DFT results

calcium manganese iodide CaMnI4 (C2/m) | r2SCAN+U+rVV10 shifted to the HSE06 gap | optical absorption edge at 1 μm⁻¹ (direct transitions only): 4.17 eV | calculated absorption onset energy minus bandgap: 0.41 eV | optical absorption edge at 10 μm⁻¹ (direct transitions only): 4.62 eV | direct optical absorption coefficient α at λ = 589 nm: 0.00 per μm | theoretical maximum power conversion efficiency of a 0.5 μm thick solar cell from direct absorption: 0.0 %
cesium gallium molybdenum oxide CsGaMo2O8 (P-3m1) | r2SCAN shifted to the HSE06 gap | optical absorption edge at 1 μm⁻¹ (direct transitions only): 5.78 eV | calculated absorption onset energy minus bandgap: 0.22 eV | optical absorption edge at 10 μm⁻¹ (direct transitions only): 5.85 eV | direct optical absorption coefficient α at λ = 589 nm: 0.00 per μm | theoretical maximum power conversion efficiency of a 0.5 μm thick solar cell from direct absorption: 0.0 %